Simulation summary

When MgS (niningerite, Fm-3m) is measured, the standard entropy is 50.3 J/(mol K) (298.15 K). PET-OMAD-S (machine-learned potential) predicts that hexagonal MgS (P6₃mc) (initially P63mc) has an entropy at 298.15 K of 53.24 J/(mol K).

r²SCAN predicts that monoclinic TiZr₂N₂ (C2/m) has an energy above the convex hull of 9 meV per atom, an atomisation energy per atom of 6.77 eV/atom, a DOS at the Fermi level of 0.35 per eV per atom, a γ_bare of 4.10 mJ/(mol K²) and a theoretical density of 6.36 g cm⁻³.

r²SCAN predicts that orthorhombic CoBaC (Pnma) has an energy above the convex hull of 121 meV per atom, an atomisation energy per atom of 4.75 eV/atom, a DOS at the Fermi level of 0.54 per eV per atom, a γ_bare of 3.78 mJ/(mol K²) and a theoretical density of 5.95 g cm⁻³.

PBEsol+DMFT predicts that VMoSn3Te10 (Cm) has a γ of 35.33 mJ/(mol K²).

PBEsol+DMFT predicts that a two-dimensional (2D) nanosheet of rhombohedral VZr₃S₈ (R-3m) (2 monolayers) has a γ of 44.82 mJ/(mol K²).

r2SCAN+rVV10 predicts that rhombohedral Ti₄ScTe₈ (R-3m) has an energy above the convex hull of 49 meV per atom, an atomisation energy per atom of 4.30 eV/atom, a DOS at the Fermi level of 0.42 per eV per atom, a γ_bare of 13.0 mJ/(mol K²), a theoretical density of 5.88 g cm⁻³ and a formation energy per atom including spin-orbit coupling of -0.921 eV/atom.

r²SCAN predicts that MgTi3Ir4 (R-3m) has an energy above the convex hull of 56 meV per atom, an atomisation energy per atom of 6.39 eV/atom, a DOS at the Fermi level of 0.74 per eV per atom, a γ_bare of 13.92 mJ/(mol K²), a theoretical density of 13.06 g cm⁻³ and a formation energy per atom including spin-orbit coupling of -0.840 eV/atom.

PET-OMAD-S (machine-learned potential) gives tetragonal Hf₃C₂N (I4/mmm) a wavenumber of the lowest-lying optical phonon at the Brillouin zone centre (negative if imaginary) of 126.3 cm⁻¹, an orientation-averaged linear thermal expansion coefficient αL(300 K) of 6.105 10⁻⁶/K, a heat-capacity-weighted average of the mode Grüneisen parameters at 300 K of 1.662, a heat capacity at constant pressure (300 K) of 115.98 J/(mol K) and an entropy at 298.15 K of 127.08 J/(mol K).

r2SCAN+rVV10 gives amorphous Ge₀.₃₁Si₀.₂₇B₀.₂₃P₀.₁₉O₁.₉₈ (remark: a learned potential made the glass; the cells have voids) a phonon entropy at 300 K of 1.86 k_B per atom and a ZPE of 102 meV per atom.

GGA-PBEsol gives monoclinic YLa₂K₃Te₆ (C2/m) an orientation-averaged linear thermal expansion coefficient αL(300 K) of 18.34 10⁻⁶/K, a heat-capacity-weighted average of the mode Grüneisen parameters at 300 K of 1.366, a heat capacity at constant pressure (300 K) of 300.0 J/(mol K), an entropy at 298.15 K of 551.5 J/(mol K), a direction-averaged optical dielectric constant of 6.667 and a zero-frequency electronic refractive index (directional average) of 2.582.

r²SCAN gives tetragonal Ga₂PtPdSr (P4/nmm) an energy above the convex hull of 0.0 meV per atom, an atomisation energy per atom of 4.33 eV/atom, a DOS at the Fermi level of 0.46 per eV per atom, a γ_bare of 5.45 mJ/(mol K²), a theoretical density of 8.86 g cm⁻³ and a formation energy per atom including spin-orbit coupling of -0.862 eV/atom.

r²SCAN predicts that tetragonal CuPt₆Ni (P4/mmm) has an energy above the convex hull of 8 meV per atom, an atomisation energy per atom of 5.44 eV/atom, a DOS at the Fermi level of 0.86 per eV per atom, a γ_bare of 16.16 mJ/(mol K²), a theoretical density of 18.67 g cm⁻³ and a formation energy per atom including spin-orbit coupling of -0.102 eV/atom.